First-principles data

TiZrCSb (P3̄m1) by r²SCAN → orbital-resolved DOS at EF for Zr 4d (eV⁻¹ per Zr atom) 0.65, orbital-resolved DOS at EF for Ti 3d (eV⁻¹ per Ti atom) 1.19, orbital-resolved DOS at EF for C 2p (eV⁻¹ per C atom) 0.090, orbital-resolved DOS at EF for Sb 5s (eV⁻¹ per Sb atom) 0.025, orbital-resolved DOS at EF for Sb 5p (eV⁻¹ per Sb atom) 0.57
Ti₂Si (P6₃/mmc) by r²SCAN → orbital-resolved DOS at EF for Ti 3d (eV⁻¹ per Ti atom) 0.15, orbital-resolved DOS at EF for Si 3p (eV⁻¹ per Si atom) 0.011
Ni₃Sc₂Si₅ (Ibam) by r²SCAN → orbital-resolved DOS at EF for Sc 3d (eV⁻¹ per Sc atom) 0.42, orbital-resolved DOS at EF for Ni 3d (eV⁻¹ per Ni atom) 0.24, orbital-resolved DOS at EF for Si 3p (eV⁻¹ per Si atom) 0.16
Bi₂Mg (C2/m) by r²SCAN+rVV10 → orbital-resolved DOS at EF for Bi 6s (eV⁻¹ per Bi atom) 0.027, orbital-resolved DOS at EF for Bi 6p (eV⁻¹ per Bi atom) 0.51
YSc2RhGa3Ge2 (Amm2) by r²SCAN → orbital-resolved DOS at EF for Ge 4p (eV⁻¹ per Ge atom) 0.065
LaMg11Pd (C2/m) by r²SCAN → orbital-resolved DOS at EF for La 5d (eV⁻¹ per La atom) 1.58, orbital-resolved DOS at EF for La 4f (eV⁻¹ per La atom) 0.092, orbital-resolved DOS at EF for Pd 4d (eV⁻¹ per Pd atom) 0.14
Y4ZnAl (P4/mmm) by r²SCAN → orbital-resolved DOS at EF for Y 4d (eV⁻¹ per Y atom) 0.66, orbital-resolved DOS at EF for Zn 3d (eV⁻¹ per Zn atom) 0.008, orbital-resolved DOS at EF for Al 3p (eV⁻¹ per Al atom) 0.22
Ga₂ZnPd₄Ca (R3̄m) by r²SCAN → orbital-resolved DOS at EF for Ca 3d (eV⁻¹ per Ca atom) 0.32, orbital-resolved DOS at EF for Pd 4d (eV⁻¹ per Pd atom) 0.20, orbital-resolved DOS at EF for Zn 3d (eV⁻¹ per Zn atom) 0.009, orbital-resolved DOS at EF for Ga 4s (eV⁻¹ per Ga atom) 0.074, orbital-resolved DOS at EF for Ga 4p (eV⁻¹ per Ga atom) 0.46
Fe2Ga3 (P-3m1) by r²SCAN → orbital-resolved DOS at EF for Fe 3d (eV⁻¹ per Fe atom) 0.44, orbital-resolved DOS at EF for Ga 4s (eV⁻¹ per Ga atom) 0.022, orbital-resolved DOS at EF for Ga 4p (eV⁻¹ per Ga atom) 0.17
Zn₁₃Rh (C2/m) by r²SCAN → orbital-resolved DOS at EF for Rh 4d (eV⁻¹ per Rh atom) 0.24, orbital-resolved DOS at EF for Zn 3d (eV⁻¹ per Zn atom) 0.005
Zn₃Ba₄ (R3̄m) by r²SCAN → orbital-resolved DOS at EF for Ba 5d (eV⁻¹ per Ba atom) 1.16, orbital-resolved DOS at EF for Zn 3d (eV⁻¹ per Zn atom) 0.006
Pd₂Mn₃Te₈ (C2/m) by r²SCAN+rVV10 → orbital-resolved DOS at EF for Mn 3d (eV⁻¹ per Mn atom) 0.30, orbital-resolved DOS at EF for Pd 4d (eV⁻¹ per Pd atom) 0.44, orbital-resolved DOS at EF for Te 5s (eV⁻¹ per Te atom) 0.022, orbital-resolved DOS at EF for Te 5p (eV⁻¹ per Te atom) 0.52
In₄Ba₅ (C2/m) by r²SCAN → orbital-resolved DOS at EF for Ba 5d (eV⁻¹ per Ba atom) 0.69, orbital-resolved DOS at EF for In 5s (eV⁻¹ per In atom) 0.026, orbital-resolved DOS at EF for In 5p (eV⁻¹ per In atom) 0.66
In₆Ir (P4/mmm) by r²SCAN → orbital-resolved DOS at EF for Ir 5d (eV⁻¹ per Ir atom) 0.52, orbital-resolved DOS at EF for In 5s (eV⁻¹ per In atom) 0.10, orbital-resolved DOS at EF for In 5p (eV⁻¹ per In atom) 0.28
Zn₃CoSr (Pm3̄m) by r²SCAN → orbital-resolved DOS at EF for Sr 4d (eV⁻¹ per Sr atom) 0.68, orbital-resolved DOS at EF for Co 3d (eV⁻¹ per Co atom) 0.64, orbital-resolved DOS at EF for Zn 3d (eV⁻¹ per Zn atom) 0.012
Zn₄CaSr (Imm2) by r²SCAN → orbital-resolved DOS at EF for Sr 4d (eV⁻¹ per Sr atom) 0.80, orbital-resolved DOS at EF for Ca 3d (eV⁻¹ per Ca atom) 0.56, orbital-resolved DOS at EF for Zn 3d (eV⁻¹ per Zn atom) 0.005
NiAs-type cobalt monoselenide by r²SCAN → orbital-resolved DOS at EF for Co 3d (eV⁻¹ per Co atom) 0.61, orbital-resolved DOS at EF for Se 4p (eV⁻¹ per Se atom) 0.35
Bi₄SnBa₂ (I4/mmm) by r²SCAN+rVV10 → orbital-resolved DOS at EF for Ba 5d (eV⁻¹ per Ba atom) 0.28, orbital-resolved DOS at EF for Sn 5s (eV⁻¹ per Sn atom) 0.046, orbital-resolved DOS at EF for Sn 5p (eV⁻¹ per Sn atom) 0.74, orbital-resolved DOS at EF for Bi 6s (eV⁻¹ per Bi atom) 0.035, orbital-resolved DOS at EF for Bi 6p (eV⁻¹ per Bi atom) 0.48
BiPtBaSb (Cmcm) by r²SCAN+rVV10 → orbital-resolved DOS at EF for Ba 5d (eV⁻¹ per Ba atom) 0.19, orbital-resolved DOS at EF for Pt 5d (eV⁻¹ per Pt atom) 0.22, orbital-resolved DOS at EF for Bi 6s (eV⁻¹ per Bi atom) 0.033, orbital-resolved DOS at EF for Bi 6p (eV⁻¹ per Bi atom) 0.30, orbital-resolved DOS at EF for Sb 5s (eV⁻¹ per Sb atom) 0.033, orbital-resolved DOS at EF for Sb 5p (eV⁻¹ per Sb atom) 0.31
IrMn₃Zr₄ (P2/m) by r²SCAN → orbital-resolved DOS at EF for Zr 4d (eV⁻¹ per Zr atom) 0.77, orbital-resolved DOS at EF for Mn 3d (eV⁻¹ per Mn atom) 0.47, orbital-resolved DOS at EF for Ir 5d (eV⁻¹ per Ir atom) 0.37
TiCuS₂ (R3m) by r²SCAN → orbital-resolved DOS at EF for Cu 3d (eV⁻¹ per Cu atom) 0.062, orbital-resolved DOS at EF for Ti 3d (eV⁻¹ per Ti atom) 0.75, orbital-resolved DOS at EF for S 3p (eV⁻¹ per S atom) 0.059
Al₂Ir₂Ba (P4/nmm) by r²SCAN → orbital-resolved DOS at EF for Ba 5d (eV⁻¹ per Ba atom) 0.36, orbital-resolved DOS at EF for Ir 5d (eV⁻¹ per Ir atom) 0.34, orbital-resolved DOS at EF for Al 3p (eV⁻¹ per Al atom) 0.37
La2RhIr3Sn4 (P-4m2) by r²SCAN → orbital-resolved DOS at EF for La 5d (eV⁻¹ per La atom) 0.72, orbital-resolved DOS at EF for La 4f (eV⁻¹ per La atom) 0.084, orbital-resolved DOS at EF for Rh 4d (eV⁻¹ per Rh atom) 0.40, orbital-resolved DOS at EF for Ir 5d (eV⁻¹ per Ir atom) 0.50, orbital-resolved DOS at EF for Sn 5s (eV⁻¹ per Sn atom) 0.046, orbital-resolved DOS at EF for Sn 5p (eV⁻¹ per Sn atom) 0.37
GaInZr₄N₂ (P6̄m2) by r²SCAN → orbital-resolved DOS at EF for Zr 4d (eV⁻¹ per Zr atom) 0.44, orbital-resolved DOS at EF for In 5s (eV⁻¹ per In atom) 0.008, orbital-resolved DOS at EF for In 5p (eV⁻¹ per In atom) 0.10, orbital-resolved DOS at EF for Ga 4s (eV⁻¹ per Ga atom) 0.010, orbital-resolved DOS at EF for Ga 4p (eV⁻¹ per Ga atom) 0.20, orbital-resolved DOS at EF for N 2p (eV⁻¹ per N atom) 0.045